DFT results

## 2H-SiC (space group P63mc)
r²SCAN results
a-axis CTE at room temperature: 2.3 ×10⁻⁶ K⁻¹
αb (300 K): 2.3 ×10⁻⁶ K⁻¹
lattice thermal expansion coefficient (1/c)(dc/dT) at room temperature: 2.5 ×10⁻⁶ K⁻¹
expt.: SiC (6H, P63mc): linear thermal expansion coefficient 4.2 10⁻⁶/K (in the basal plane, 273 to 696 K); SiC (α, hexagonal, P63mc): linear thermal expansion coefficient 4.8 10⁻⁶/K (single crystal, along c, 293 to 1073 K)

## Ti2Ge3Si (space group C2221)
r²SCAN results
a-axis CTE at room temperature: 11.7 ×10⁻⁶ K⁻¹
αb (300 K): 13.6 ×10⁻⁶ K⁻¹
lattice thermal expansion coefficient (1/c)(dc/dT) at room temperature: 9.9 ×10⁻⁶ K⁻¹

## oP10-FeB4
r²SCAN results
a-axis CTE at room temperature: 12.7 ×10⁻⁶ K⁻¹
αb (300 K): 3.5 ×10⁻⁶ K⁻¹
lattice thermal expansion coefficient (1/c)(dc/dT) at room temperature: 2.2 ×10⁻⁶ K⁻¹

## CuAu-ordered Ga0.5Al0.5As
r²SCAN results
a-axis CTE at room temperature: 5.5 ×10⁻⁶ K⁻¹
αb (300 K): 5.5 ×10⁻⁶ K⁻¹
lattice thermal expansion coefficient (1/c)(dc/dT) at room temperature: 5.3 ×10⁻⁶ K⁻¹